Simulation summary

Formula, Space group, Method, Result
BaCo2P2, I4/mmm, DFT (r2SCAN), unit cell volume (10 atoms) 178.6 Å³
Ag2GaBS4, I-4, r²SCAN+rVV10, cell volume 296.5 Å³; number of atoms in the cell 16
MgMo2B2, Cmmm, DFT (r2SCAN), unit cell volume (Z = 2) 119.2 Å³; volume per atom 11.92 Å³
LiFeSiO4, Pna21, r²SCAN+U, unit cell volume (Z = 4) 342.7 Å³; volume per atom 12.24 Å³
Ca2Pd2CoNiP4, C222, HISS, conventional cell volume 312.4 Å³; number of formula units Z 2; volume per atom 15.62 Å³
In2Ga2AlAs5, I-4m2, DFT-PBEsol, cell volume V 495.7 Å³; number of atoms in the cell 20
rock-salt mercuric selenide, Fm-3m, DFT-PBEsol, cell volume V 182.3 Å³; number of formula units Z 4
γ'-molybdenum monocarbide, P63/mmc, revPBE+D3, unit cell volume 81.20 Å³; number of formula units Z 4